Simulation summary

the Si (001)–Ti3Rh5 interface was studied in r2SCAN with HSE06 band edges (remark: this method failed its lab check), where its electron Schottky barrier equals 0.54 eV and its hole Schottky barrier equals 0.58 eV. rhombohedral SrIrAs2 [R-3m] was studied in r2SCAN meta-GGA, where its density of states at the Fermi level with spin-orbit coupling equals 0.42 per eV per atom.